Simulation summary

ordered Ga0.875Al0.125Sb (#216) by HSE06 + spin-orbit coupling => thermopower S (undoped, T = 600 K) -319 uV/K, thermopower S (undoped, T = 900 K) -216 uV/K
CdNaKTe2 (#119) by DFT-HSE06 => theoretical energy gap 1.78 eV
Sc3Pt–HfO2 interface by DFT-r2SCAN (remark: a learned potential made the glass) => Φm,vac (separated metal slab) 3.128 eV, unrelaxed work of separation 3.911 J/m2
Au3SbS3 (#161) by DFT-r2SCAN => average on-site force constant of Au 115 N/m, average on-site force constant of Sb 118 N/m, average on-site force constant of S 163 N/m